Computed values

Calculations on SrAu3Al2 (Pnma) with r²SCAN yield a states at Fermi level with spin-orbit coupling of 0.39 per eV per atom.

With r2SCAN+rVV10, we obtain for Y8PTe4Se3 (R-3m) a states at Fermi level with spin-orbit coupling of 0.37 per eV per atom.

With r²SCAN, we obtain for Cu₂In₃IrMg₃ (P-62m, hexagonal) a states at Fermi level with spin-orbit coupling of 0.31 per eV per atom.

Calculations on InMn₂Se₆Tl₂ (C2/m, monoclinic) with r2SCAN+rVV10 yield a states at Fermi level with spin-orbit coupling of 0.33 per eV per atom.

With r2SCAN+rVV10, we obtain for NiVTe2 (Cmce) a states at Fermi level with spin-orbit coupling of 0.29 per eV per atom.

Calculations on Co₂HfNb₄Se₁₂ (C2/m, monoclinic) with r2SCAN+rVV10 yield a states at Fermi level with spin-orbit coupling of 0.17 per eV per atom.

With r²SCAN, we obtain for Bi₅Ir₂O₁₂ (C2/m, monoclinic) a states at Fermi level with spin-orbit coupling of 0.31 per eV per atom.

Calculations on Au₂PdSb₆ (P-31m, trigonal) with r2SCAN+rVV10 yield a states at Fermi level with spin-orbit coupling of 0.37 per eV per atom.

With r²SCAN, we obtain for PdAu4Sn (C2/m) a states at Fermi level with spin-orbit coupling of 0.34 per eV per atom.

Calculations on Au₃Ba₂Sb₄Sc (P-4m2, tetragonal) with r2SCAN+rVV10 yield a states at Fermi level with spin-orbit coupling of 0.56 per eV per atom.

Calculations on In₉Ir₄La₁₁ (Cmmm, orthorhombic) with r²SCAN yield a states at Fermi level with spin-orbit coupling of 0.66 per eV per atom.

Calculations on AuCaGe₂Pt (P4/nmm, tetragonal) with r²SCAN yield a states at Fermi level with spin-orbit coupling of 0.38 per eV per atom.